Computed values

formula & symmetry & system & method & result \\
\hline
rhombohedral ZrTaC₂ & R-3m, no. 166 & - & r2SCAN & superconducting Tc (mu* = 0.10) 6.3 K; superconducting Tc (mu* = 0.16) 2.5 K \\
Ba3WO6 & P-1 & holes & HSE06 with spin–orbit coupling & S at carrier concentration 1e+18 cm⁻³ and T = 300 K 715 uV/K; S at carrier concentration 1e+19 cm⁻³ and T = 300 K 517 uV/K; S at carrier concentration 1e+20 cm⁻³ and T = 300 K 319 uV/K; S at carrier concentration 1e+21 cm⁻³ and T = 300 K 122 uV/K \\